Crystal  Symmetry  Theory  Remark  Result
orthorhombic MgK2BrClI2  Immm  DFT-PBEsol  -  conventional cell volume (Z = 2) 461.6 Å³; volume per atom 32.97 Å³
tetragonal TiSiSe  P4/nmm  PET-OMAD-S (machine-learned potential)  -  conventional cell volume (6 atoms) 94.30 Å³
tetragonal Ti2SrOF5  I4mm  DFT (r2SCAN)  -  conventional cell volume 238.1 Å³; number of atoms in the cell 18
hexagonal LiBC  P63/mmc  optB86b-vdW  -  conventional cell volume (6 atoms) 45.60 Å³; volume per atom 7.600 Å³
CoPtAl  F-43m  LAK  -  conventional cell volume 200.3 Å³; number of formula units Z 4
rhombohedral CaHf6C5Bi2  R-3m  DFT (r2SCAN)  -  conventional cell volume (hexagonal axes) 688.4 Å³; number of atoms in the cell 42
tetragonal GeSiO4  I-4  DFT-PBEsol  -  conventional cell volume 185.0 Å³; number of atoms in the cell 12
Cs2Sn2BrCl5  Cm  DFT-PBEsol  -  conventional cell volume 659.4 Å³; number of atoms in the cell 20
cubic NiCuNbMg  F-43m  rMS-RPBEl  -  conventional cell volume 230.4 Å³; number of atoms in the cell 16
cubic Pt6CoHf  Fm-3m  DFT (r2SCAN)  -  conventional cell volume 491.8 Å³; number of formula units Z 4; volume per atom 15.37 Å³
Mo3Fe3In2  R-3m  DFT-PBEsol  -  conventional cell volume (hexagonal axes) 348.7 Å³; number of formula units Z 3; volume per atom 14.53 Å³
monoclinic Nb2MgO4  Cm  DFT (r2SCAN)  -  conventional cell volume 156.9 Å³; number of atoms in the cell 14
monoclinic CrCuBaF7  Cc  r²SCAN+U  -  conventional cell volume 520.0 Å³; number of atoms in the cell 40; volume per atom 13.00 Å³
tetragonal Cd2SSe  P-4m2  DFT-PBEsol  -  conventional cell volume 105.9 Å³; number of formula units Z 1; volume per atom 26.47 Å³
Ba4Mn3NbO12  R-3m  DFT (r2SCAN)  -  conventional cell volume (hexagonal axes, Z = 3) 781.8 Å³
cubic Sn  Pm-3n  DFT (r2SCAN)  doubtful  conventional cell volume 222.8 Å³; number of atoms in the cell 8